Calculated properties

[SevenNet-0+D3(BJ) (machine-learned potential)] high-temperature tetragonal niobium oxide phosphate: lowest zone-center optical phonon frequency (negative if imaginary) = -51.61 cm^-1